- Y$_{4}$AlGe$_{8}$ (Pmm2): DFT (r2SCAN) interband contribution to ε$_{2}$ at 0.5 eV 124, interband contribution to ε$_{2}$ at 0.75 eV 71, interband contribution to ε$_{2}$ at 1 eV 42, interband contribution to ε$_{2}$ at 1.25 eV 34, interband contribution to ε$_{2}$ at 1.5 eV 28, interband contribution to ε$_{2}$ at 2 eV 21
- La2Pd4Al3 (Cmce): DFT (r2SCAN) interband contribution to ε$_{2}$ at 0.5 eV 86, interband contribution to ε$_{2}$ at 0.75 eV 54, interband contribution to ε$_{2}$ at 1 eV 40, interband contribution to ε$_{2}$ at 1.25 eV 30, interband contribution to ε$_{2}$ at 1.5 eV 24, interband contribution to ε$_{2}$ at 2 eV 16
- Y3Cu2Al9 (Immm): DFT (r2SCAN) interband contribution to ε$_{2}$ at 0.5 eV 63, interband contribution to ε$_{2}$ at 0.75 eV 51, interband contribution to ε$_{2}$ at 1 eV 36, interband contribution to ε$_{2}$ at 1.25 eV 40, interband contribution to ε$_{2}$ at 1.5 eV 32, interband contribution to ε$_{2}$ at 2 eV 30
- Ca2Ag5 (Ibam): DFT (r2SCAN) interband contribution to ε$_{2}$ at 3 eV 3.2, interband contribution to ε$_{2}$ at 5 eV 4.0